Computed values

We ran BLYP on AgCrTiS4 in Imma (remark: other calculations of this phase find no net moment) and found that its net magnetic moment is 2.97 μB/formula unit.